First-principles data

Calculations on Sc2Zr2FeRuCo2 (space group I4mm, no. 107) with PBEsol yield a volume of the unit cell of 246.4 Å³, a number of atoms in the cell of 16 and a volume per atom of 15.40 Å³.

With SevenNet-l3i5 (machine-learned potential), we obtain for Cs3BrI2 (space group I4/mmm) a unit cell volume (Z = 2) of 689.3 Å³.